First-principles data

Q: What does PET-OMat-S (machine-learned potential) give for FeRu [R-3m] (remark: not the ground state)?
A: The unit cell volume (hexagonal axes) is 77.31 Å³ and the number of formula units Z is 3.

Q: What does PET-OMat-S (machine-learned potential) give for VNiAg [Imm2]?
A: The unit cell volume is 82.70 Å³ and the number of formula units Z is 2.

Q: What does DFT (r2SCAN) give for BeZnGe2N4 [Ama2]?
A: The unit cell volume (32 atoms) is 331.1 Å³.

Q: What does DFT (r2SCAN) give for scandium aluminate [P6₃/mmc]?
A: The unit cell volume (10 atoms) is 103.5 Å³.

Q: What does r2SCAN+rVV10 give for LiYTe₂ [R-3m]?
A: The unit cell volume (hexagonal axes, 12 atoms) is 342.1 Å³.

Q: What does r2SCAN+rVV10 give for Rb₃(PF₆)₂I [R-3c]?
A: The unit cell volume (hexagonal axes, Z = 6) is 1952 Å³ and the volume per atom is 18.07 Å³.

Task: estimate the r2SCAN+rVV10 result for cesium titanium trichloride [P6₃/mmc].
Answer: unit cell volume (Z = 2) 270.7 Å³

Q: What does DFT (r2SCAN) give for LaCuC [C2/m]?
A: The unit cell volume is 226.4 Å³, the number of atoms in the cell is 12 and the volume per atom is 18.87 Å³.

Task: estimate the DFT (r2SCAN) result for cubic barium bismuthate [Fm-3m].
Answer: unit cell volume (40 atoms) 668.0 Å³

Q: What does r2SCAN+rVV10 give for ZrTi₂Te₆ [P-31m]?
A: The unit cell volume is 256.8 Å³, the number of formula units Z is 1 and the volume per atom is 28.53 Å³.

Task: estimate the DFT (r2SCAN) result for K₄MnOF₄ [P2₁/m].
Answer: unit cell volume (Z = 2) 350.4 Å³

Task: estimate the DFT-PBE result for germanium dioxide [F222].
Answer: unit cell volume 1875 Å³ and number of formula units Z 24

Q: What does hybrid DFT (HSE06) give for UPtSn [F-43m]?
A: The unit cell volume (12 atoms) is 295.5 Å³.

Task: estimate the PET-OMAD-S+D3(BJ) (machine-learned potential) result for MgHg₅SeTe₅ [P3m1].
Answer: unit cell volume 383.9 Å³ and number of atoms in the cell 12

Task: estimate the DFT (r2SCAN) result for Cs2NaGdH6 [Fm-3m].
Answer: unit cell volume 804.4 Å³, number of formula units Z 4 and volume per atom 20.11 Å³

Q: What does hybrid DFT (HSE06) give for Zr2NiAs2 [P63/mmc]?
A: The unit cell volume (10 atoms) is 172.6 Å³.

Task: estimate the r2SCAN+SOC result for MgGa₂Al₂ [I4/mmm].
Answer: unit cell volume (Z = 2) 185.8 Å³

Task: estimate the DFT-PBEsol result for Ta5Ru3 [P4/mmm].
Answer: unit cell volume 128.3 Å³ and number of formula units Z 1

Q: What does BEEF-vdW give for CaZrSeO6 [P312]?
A: The unit cell volume is 121.4 Å³ and the number of formula units Z is 1.

Q: What does DFT (r2SCAN) give for Sn₃Hg₃Se₅Te [P4mm]?
A: The unit cell volume is 316.9 Å³ and the number of formula units Z is 1.

Task: estimate the rev-vdW-DF2 result for WMo₃Se₅Te₃ [P3m1].
Answer: unit cell volume 266.5 Å³ and number of formula units Z 1

Task: estimate the DFT (r2SCAN) result for Cu₂ZnSiTe₄ [P1].
Answer: unit cell volume 425.5 Å³ and number of formula units Z 2

Q: What does DFT (r2SCAN) give for Li₂Cd₂₉Sn₂Te₃₂ [P-4m2]?
A: The unit cell volume (65 atoms) is 2297 Å³.

Task: estimate the HSE06+D3(BJ) result for W₃S₂Se₂Te₂ [P3m1].
Answer: unit cell volume 180.1 Å³, number of formula units Z 1 and volume per atom 20.01 Å³